First-principles data

Ba₃AlN₃ (No. 14)
functional: r2SCANh
total spin moment per formula unit: 0.00 μB

Ta₂VPtN (No. 123)
functional: r2SCAN meta-GGA
total spin moment per formula unit: 0.00 μB

NiZr₂Te₄ (No. 2)
functional: r2SCAN meta-GGA
total spin moment per formula unit: 0.00 μB

double perovskite Sr₂CuTeO₆
functional: r2SCAN meta-GGA
total spin moment per formula unit: 0.00 μB

Gd₂AgO₄ (No. 64)
functional: r2SCAN meta-GGA
total spin moment per formula unit: 0.00 μB

TiTaVC3 (P3m1)
functional: r2SCAN meta-GGA
total spin moment per formula unit: 0.00 μB

Fe₂(AsO₄)(PO₄) (No. 5)
functional: r2SCAN+U
total spin moment per formula unit: 0.00 μB

Ti5MoCo4 (P4/mmm)
functional: r2SCAN meta-GGA
total spin moment per formula unit: 3.0 μB

Cu₃Mn₃S₈ (No. 166)
functional: r2SCAN meta-GGA
total spin moment per formula unit: 8.14 μB

Cr5Sb4 (I4/m)
functional: r2SCAN meta-GGA
total spin moment per formula unit: 0.00 μB

Li₂CoNiO₄ (No. 119)
functional: r2SCAN meta-GGA
remark: another spin order may be lower
total spin moment per formula unit: 2.46 μB

Ba₂Cu₂ThTe₅ (No. 8)
functional: r2SCAN+rVV10
total spin moment per formula unit: 0.00 μB

Rb₂CuGaI₆ (No. 1)
functional: r2SCAN+rVV10
total spin moment per formula unit: 0.00 μB

Ta₅Co (No. 10)
functional: r2SCAN meta-GGA
remark: another spin order may be lower
total spin moment per formula unit: 0.85 μB

ScInGaTiO6 (R3)
functional: r2SCAN meta-GGA
remark: another spin order may be lower
total spin moment per formula unit: 0.98 μB

BaCaMoF7 (P21/c)
functional: r2SCAN+U
remark: the magnetic order is undecided
total spin moment per formula unit: 3.0 μB

Fe₂Co (No. 12)
functional: HSE12s
total spin moment per formula unit: 8.26 μB

Hf₄C₃Bi₂ (No. 166)
functional: r2SCAN meta-GGA
total spin moment per formula unit: 0.00 μB

BaRuO₃ (No. 31)
functional: r2SCAN meta-GGA
total spin moment per formula unit: 0.00 μB

Cr₃PtN (No. 115)
functional: HSE12
total spin moment per formula unit: 0.00 μB

VSiAs (I4/mmm)
functional: r2SCAN meta-GGA
remark: the magnetic order is undecided
total spin moment per formula unit: 0.00 μB

NiCu (Pm-3m)
functional: DFT (PBE)
total spin moment per formula unit: 0.21 μB

Y₃Cu₂Ga (No. 63)
functional: r2SCAN meta-GGA
total spin moment per formula unit: 0.00 μB

CsNiThSe3 (P-1)
functional: r2SCAN+rVV10
total spin moment per formula unit: 0.00 μB

CaCuAl₂ (No. 63)
functional: r2SCAN meta-GGA
total spin moment per formula unit: 0.00 μB

Ba2MgPuO6 (Fm-3m)
functional: r2SCAN meta-GGA
total spin moment per formula unit: 0.00 μB

Sr₃H₃I₂Br (No. 25)
functional: r2SCAN+rVV10
total spin moment per formula unit: 0.00 μB

YZrAl₂ (No. 47)
functional: r2SCAN meta-GGA
total spin moment per formula unit: 0.00 μB

D019 MoCo₃
functional: DFT (PBEsol)
remark: other calculations of this phase find no net moment
total spin moment per formula unit: 0.75 μB

BeAl₂C₂ (No. 194)
functional: r2SCAN meta-GGA
total spin moment per formula unit: 0.00 μB

BaRuSbO₆ (No. 149)
functional: DFT (PBEsol)
remark: other calculations of this phase find no net moment
total spin moment per formula unit: 2.93 μB

ZrSnO₄ (No. 47)
functional: r2SCAN+rVV10
total spin moment per formula unit: 0.00 μB